Formula & Space group & Method & Remark & Result \\
\hline
amorphous Sn56Zn25In19 oxide & - & r2SCAN with HSE06's shift & a learned potential made the glass & refractive index at 633 nm 2.097 \\
Ba5Ga5Ge & P-6m2 & r²SCAN & - & permittivity at 633 nm (ε1) 4.5; permittivity at 633 nm (ε2) 20 \\
Cu4Mo5O17 & P-1 & r²SCAN & - & electron Frohlich coupling 1.80; electron polaron binding 91 meV; mean longitudinal polar phonon 50 meV \\
YRuPd2B & P4/mmm & r²SCAN & - & mean interband ε2 from 800 to 2500 nm 27 \\